First-principles data

Q: What does r2SCAN meta-GGA give for GaPdNb (space group Fmm2, No. 42)?
A: The unit cell volume is 186.0 Å³ and the number of formula units Z is 4.

Q: What does HSE06 hybrid DFT give for Cs₃SO₄F (space group P4̄3m, No. 215)?
A: The volume of the unit cell (9 atoms) is 213.5 Å³ and the volume per atom is 23.72 Å³.

Task: estimate the r2SCAN meta-GGA result for Si3N4 (space group R3c).
Answer: volume of the unit cell (hexagonal axes, 42 atoms) 431.8 Å³

Task: estimate the DFT (PBEsol) result for Ir₄Co₄RhTi₃ (space group P2/m, No. 10) (remark: doubtful: two programs disagree under PBEsol).
Answer: cell volume V (12 atoms) 153.0 Å³ and volume per atom 12.75 Å³

Q: What does DFT (PBEsol) give for Cu₄Ag₃Rh (space group P2/m, No. 10)?
A: The unit cell volume is 109.8 Å³ and the number of atoms in the cell is 8.

Task: estimate the r2SCAN meta-GGA result for V₂ZrO₇ (space group R3̄, No. 148).
Answer: unit cell volume (hexagonal axes) 582.3 Å³ and number of formula units Z 3

Task: estimate the r2SCAN meta-GGA result for La₄Zn₄Ge₂InSn (space group Imm2, No. 44).
Answer: cell volume (Z = 2) 599.0 Å³

Task: estimate the r2SCAN+rVV10 result for AuCeBaSe₂S (space group Cmcm, No. 63).
Answer: unit cell volume (Z = 4) 639.6 Å³

Task: estimate the DFT (PBEsol) result for In₂Ca₂SrAs₄ (space group C2/m, No. 12).
Answer: unit cell volume 509.1 Å³ and number of formula units Z 2

Task: estimate the r2SCAN meta-GGA result for Ni₂Nd₃B₂N₃ (space group I4/mmm, No. 139).
Answer: cell volume V (Z = 2) 266.8 Å³

Q: What does DFT-LDA give for NbTaMg₄N₆ (space group C2, No. 5)?
A: The unit-cell volume is 287.0 Å³ and the number of formula units Z is 2.

Task: estimate the PET-OMAD-S (machine-learned potential) result for GaIn₂As₂P (space group Cm, No. 8).
Answer: unit cell volume (12 atoms) 304.1 Å³